ScZr/alumina interface by r2SCAN with HSE06 band edges (remark: a learned potential made the glass; doubtful) → p-type SBH 4.76 eV
Be0.6Y0.4O1.2/gallium nitride gate stack by r2SCAN with hybrid band edges (remark: a learned potential made the glass) → valence band lineup (semiconductor measured from the insulator) 1.511 eV
crystalline niobium nitride/hafnium silicate interface, with 2 interfacial O atoms per nm² by r2SCAN with HSE06 band edges (remark: a learned potential made the glass; doubtful) → p-type SBH 3.824 eV
amorphous Nb0.6Be0.4O1.63N0.18 on GaN by r2SCAN with hybrid band edges (remark: a learned potential made the glass) → valence band lineup (semiconductor measured from the insulator) 0.782 eV
Hf3Y/zirconia interface by r2SCAN with HSE06 band edges (remark: a learned potential made the glass; doubtful) → p-type SBH 4.299 eV
largely disordered NbNi/zirconia interface, with 2 interfacial O atoms per nm² by r2SCAN with HSE06 band edges (remark: a learned potential made the glass; doubtful) → p-type SBH 3.976 eV
crystalline CdMo on amorphous HfSiO4 with 4.5 O/nm² between them by r2SCAN with HSE06 band edges (remark: a learned potential made the glass; doubtful) → p-type SBH 3.899 eV